{"compound": "cubic Hf3SiO8", "space_group": "P-43m, cubic", "method": "r2SCAN meta-GGA", "lattice mismatch strain on GaN(0001) (best symmetry-preserving match) [%]": 9.9, "MCIA on GaN(0001) (mismatch ≤ 2%) [Å²]": 167, "epitaxial strain on GaN(0001) (best simple symmetry-preserving lattice match) [%]": 9.9, "epitaxial strain on GaN(0001) (best simple match) [%]": 9.9}